Formula, Space group, Theory, Remark, Result
orthorhombic FeSe2, -, r2SCAN + SOC, "The undoped crystal's own electrons and holes change the coefficient by 10 μV/K or more up to 10¹⁸ per cm³ at 600 K and up to 10¹⁹ at 900 K, and the second set's often at heavier doping and lower temperature too. Those values hang on the gap, and on giving electrons and holes the same relaxation time. r2SCAN usually makes a gap too narrow", intrinsic electrical conductivity in the a direction divided by the relaxation time at 600 K 0.0069 ×10¹⁸ per Ω m s; intrinsic electrical conductivity in the a direction divided by the relaxation time at 900 K 0.17 ×10¹⁸ per Ω m s; intrinsic b-axis conductivity normalised by the relaxation time τ at 600 K 0.0051 ×10¹⁸ per Ω m s; intrinsic b-axis conductivity normalised by the relaxation time τ at 900 K 0.14 ×10¹⁸ per Ω m s; intrinsic c-axis conductivity per unit relaxation time (σ_c/τ) at T = 600 K 0.0045 ×10¹⁸ per Ω m s; intrinsic c-axis conductivity per unit relaxation time (σ_c/τ) at T = 900 K 0.12 ×10¹⁸ per Ω m s
orthorhombic CuLa4LiO8, "Cmmm, #65", r2SCAN + SOC, "The undoped crystal's own electrons and holes change the coefficient by 10 μV/K or more up to 10¹⁹ per cm³ at 900 K, and the second set's often at heavier doping and lower temperature too. Those values hang on the gap, and on giving electrons and holes the same relaxation time. r2SCAN usually makes a gap too narrow. HSE06 gives these bands a gap of 2.64 eV", intrinsic σ/τ at 600 K 0.00023 ×10¹⁸ per Ω m s; intrinsic σ/τ at 900 K 0.013 ×10¹⁸ per Ω m s
KSmTe2, R-3m, r2SCAN + SOC, -, intrinsic σ/τ at 600 K 4.1e-05 ×10¹⁸ per Ω m s; intrinsic σ/τ at 900 K 0.0041 ×10¹⁸ per Ω m s
tetragonal AgErS2, "I4_1md, #109", r2SCAN + SOC, -, intrinsic electrical conductivity in the a direction divided by the relaxation time at 900 K 0.0027 ×10¹⁸ per Ω m s; intrinsic c-axis conductivity per unit relaxation time (σ_c/τ) at T = 900 K 0.0018 ×10¹⁸ per Ω m s
tetragonal CdAg2SiS4, "I-42m, #121", r2SCAN + SOC, -, intrinsic electrical conductivity in the a direction divided by the relaxation time at 900 K 0.0016 ×10¹⁸ per Ω m s; intrinsic c-axis conductivity per unit relaxation time (σ_c/τ) at T = 900 K 0.0011 ×10¹⁸ per Ω m s
BaSb, P-62m, HSE06 + SOC, -, intrinsic electrical conductivity in the a direction divided by the relaxation time at 300 K 3.3e-05 ×10¹⁸ per Ω m s; intrinsic electrical conductivity in the a direction divided by the relaxation time at 600 K 0.011 ×10¹⁸ per Ω m s; intrinsic electrical conductivity in the a direction divided by the relaxation time at 900 K 0.092 ×10¹⁸ per Ω m s; intrinsic c-axis conductivity per unit relaxation time (σ_c/τ) at T = 300 K 0.00026 ×10¹⁸ per Ω m s; intrinsic c-axis conductivity per unit relaxation time (σ_c/τ) at T = 600 K 0.10 ×10¹⁸ per Ω m s; intrinsic c-axis conductivity per unit relaxation time (σ_c/τ) at T = 900 K 1.0 ×10¹⁸ per Ω m s
monoclinic AlSr2SiP, "P2_1/m, #11", r2SCAN + SOC, "The undoped crystal's own electrons and holes change the coefficient by 10 μV/K or more up to 10¹⁸ per cm³ at 600 K and up to 10¹⁹ at 900 K, and the second set's often at heavier doping and lower temperature too. Those values hang on the gap, and on giving electrons and holes the same relaxation time. r2SCAN usually makes a gap too narrow. HSE06 gives these bands a gap of 0.73 eV", "σ/τ (undoped, best-conducting axis, 300 K) 0.0014 ×10¹⁸ per Ω m s; σ/τ (undoped, best-conducting axis, 600 K) 0.28 ×10¹⁸ per Ω m s; σ/τ (undoped, best-conducting axis, 900 K) 2.0 ×10¹⁸ per Ω m s; undoped σ/τ along the second-best conducting axis at 300 K 0.00041 ×10¹⁸ per Ω m s; undoped σ/τ along the second-best conducting axis at 600 K 0.073 ×10¹⁸ per Ω m s; undoped σ/τ along the second-best conducting axis at 900 K 0.47 ×10¹⁸ per Ω m s"
Ba2TeSe5, Cm, r2SCAN + SOC, "The undoped crystal's own electrons and holes change the coefficient by 10 μV/K or more up to 10¹⁸ per cm³ at 600 K and up to 10¹⁹ at 900 K, and the second set's often at heavier doping and lower temperature too. Those values, of which some even have their sign reversed, hang on the gap, and on giving electrons and holes the same relaxation time. r2SCAN usually makes a gap too narrow. HSE06 gives these bands a gap of 0.99 eV", "σ/τ (no doping, third principal direction, T = 300 K) 1.9e-06 ×10¹⁸ per Ω m s; σ/τ (no doping, third principal direction, T = 600 K) 0.0027 ×10¹⁸ per Ω m s; σ/τ (no doping, third principal direction, T = 900 K) 0.040 ×10¹⁸ per Ω m s"
tetragonal Sn2RuNiNb2, "I-42d, #122", HSE06 + SOC, -, intrinsic electrical conductivity in the a direction divided by the relaxation time at 300 K 2.4e-05 ×10¹⁸ per Ω m s; intrinsic electrical conductivity in the a direction divided by the relaxation time at 600 K 0.021 ×10¹⁸ per Ω m s; intrinsic electrical conductivity in the a direction divided by the relaxation time at 900 K 0.31 ×10¹⁸ per Ω m s; intrinsic c-axis conductivity per unit relaxation time (σ_c/τ) at T = 300 K 1.3e-05 ×10¹⁸ per Ω m s; intrinsic c-axis conductivity per unit relaxation time (σ_c/τ) at T = 600 K 0.011 ×10¹⁸ per Ω m s; intrinsic c-axis conductivity per unit relaxation time (σ_c/τ) at T = 900 K 0.14 ×10¹⁸ per Ω m s
tetragonal SnCa3Te4, "P4/mmm, #123", HSE06 + SOC, -, intrinsic electrical conductivity in the a direction divided by the relaxation time at 600 K 0.0036 ×10¹⁸ per Ω m s; intrinsic electrical conductivity in the a direction divided by the relaxation time at 900 K 0.094 ×10¹⁸ per Ω m s
monoclinic SnGaBa2As, "P2_1/m, #11", r2SCAN + SOC, "The undoped crystal's own electrons and holes change the coefficient by 10 μV/K or more up to 10¹⁹ per cm³ at 300 K, up to 10²⁰ at 600 K and up to 10²⁰ at 900 K, and the second set's often at heavier doping and lower temperature too. Those values hang on the gap, and on giving electrons and holes the same relaxation time. r2SCAN usually makes a gap too narrow. HSE06 gives these bands a gap of 0.22 eV", "σ/τ (undoped, best-conducting axis, 300 K) 3.1 ×10¹⁸ per Ω m s; σ/τ (undoped, best-conducting axis, 600 K) 11 ×10¹⁸ per Ω m s; σ/τ (undoped, best-conducting axis, 900 K) 20 ×10¹⁸ per Ω m s; undoped σ/τ along the second-best conducting axis at 300 K 0.85 ×10¹⁸ per Ω m s; undoped σ/τ along the second-best conducting axis at 600 K 2.6 ×10¹⁸ per Ω m s; undoped σ/τ along the second-best conducting axis at 900 K 4.5 ×10¹⁸ per Ω m s"
β-Sr2GeN2, -, HSE06 + SOC, -, intrinsic σ/τ at 300 K 3.6 ×10¹⁸ per Ω m s; intrinsic σ/τ at 600 K 7.4 ×10¹⁸ per Ω m s; intrinsic σ/τ at 900 K 11 ×10¹⁸ per Ω m s